DFT results

- ordered Mg0.4Cd0.6Se0.4Te0.6 (Cm), neutral magnesium vacancy defect (next to 3 Se and 1 Te), 30-atom cell, from the pure elements: DFT-r2SCAN ΔEf 4.67 eV